DFT results

With PET-OMAD-S (machine-learned potential), we obtain for cubic Sc₄Co₇Ge₆ (space group #229) a cell volume V of 462.9 Å³ and a number of formula units Z of 2.
With r²SCAN+rVV10, we obtain for CdPaBr6 (space group C2/m) a cell volume V (Z = 2) of 524.3 Å³ and a volume per atom of 32.77 Å³.
Calculations on C10H12Cu2N10O2 (space group P21/c) with r²SCAN+rVV10 yield a cell volume V (72 atoms) of 702.7 Å³.
With HSE06, we obtain for monoclinic TlNaTeBr₄Cl₂ (space group #5) a cell volume V (Z = 2) of 654.8 Å³.
With r2SCAN, we obtain for trigonal GeSn₂ (space group #156) a cell volume V (Z = 4) of 374.0 Å³ and a volume per atom of 31.17 Å³.
With optB86b-vdW, we obtain for SnZnTe2 (space group R3m) a cell volume V (hexagonal axes) of 394.8 Å³, a number of atoms in the cell of 12 and a volume per atom of 32.90 Å³.
With PET-OMAD-S+D3(BJ) (machine-learned potential), we obtain for monoclinic Y₃Ga₃In₂N₈ (space group #10) a cell volume V (Z = 1) of 194.0 Å³.
Calculations on cubic LiCrMnGe (space group #216) with r2SCAN yield a cell volume V (Z = 4) of 224.2 Å³ and a volume per atom of 14.01 Å³.
Calculations on tetragonal V₈Cr (space group #139) with PBEsol yield a cell volume V (Z = 2) of 228.9 Å³ and a volume per atom of 12.72 Å³.
With LDA, we obtain for tetragonal KAlSnO₄ (space group #82) (remark: doubtful: it relaxed to a cell whose proportions differ from the given one's by over 8%) a cell volume V of 225.1 Å³ and a number of atoms in the cell of 14.
Calculations on ScAuGa (space group P-62m) with HSE06 yield a cell volume V of 164.4 Å³ and a number of formula units Z of 3.
With PBE, we obtain for orthorhombic TaSi₄C₅ (space group #44) a cell volume V (20 atoms) of 225.4 Å³ and a volume per atom of 11.27 Å³.
With AM05, we obtain for A15 vanadium-gallium a cell volume V of 105.2 Å³, a number of formula units Z of 2 and a volume per atom of 13.15 Å³.
With r2SCAN, we obtain for bcc tungsten a cell volume V (2 atoms) of 31.95 Å³.
With PBEsol, we obtain for high-temperature Ru₂Ge₃ a cell volume V (20 atoms) of 301.2 Å³ and a volume per atom of 15.06 Å³.
With r²SCAN+rVV10, we obtain for rhombohedral Ta₂O₃(SeO₄)₂ (space group #166) a cell volume V (hexagonal axes, Z = 3) of 638.1 Å³.
With PBEsol, we obtain for tetragonal Y₂NbVO₈ (space group #119) a cell volume V (24 atoms) of 330.2 Å³ and a volume per atom of 13.76 Å³.
Calculations on Heusler Ni2MnSn (space group Fm-3m) with r2SCAN yield a cell volume V (Z = 4) of 218.1 Å³.
With PBEsol, we obtain for tetragonal ZnAl₃ (space group #139) a cell volume V (8 atoms) of 126.4 Å³ and a volume per atom of 15.80 Å³.
Calculations on MoCu (space group Pmma) with N12 yield a cell volume V (4 atoms) of 54.35 Å³ and a volume per atom of 13.59 Å³.
With HSE06, we obtain for Bi2O2Se (space group I4/mmm) a cell volume V of 184.0 Å³ and a number of formula units Z of 2.
Calculations on TcC (space group I41md) with r2SCAN yield a cell volume V (8 atoms) of 78.24 Å³.
Calculations on tetragonal Dy₅GeSe₄ (space group #87) with r²SCAN+rVV10 yield a cell volume V (20 atoms) of 473.6 Å³.
Calculations on Sr3AlHO4 (space group I4/mcm) with r2SCAN yield a cell volume V (36 atoms) of 506.9 Å³.